Task: estimate the r²SCAN+U result for FeO9Rh2Sr4 (P321, #150).
Answer: magnetisation 0.11 T

Task: estimate the r²SCAN result for FeMnNi4 (C2/m, #12).
Answer: magnetisation 1.56 T and spin polarisation at Fermi level -47 %

Task: estimate the r²SCAN result for Np(SeO3)2 (neptunium(IV) selenite) (P21/c, #14).
Answer: magnetisation 0.26 T

Task: estimate the r²SCAN result for La5Rh2 (C2/c, #15).
Answer: magnetisation 0.033 T and spin polarisation at Fermi level 8 %